{"compound": "D024 ZrPd3", "method": "DFT (LDA)", "near-Fermi-level density of states (DOS, window half-width ≈ 0.4 eV) [states/eV per atom]": 0.193}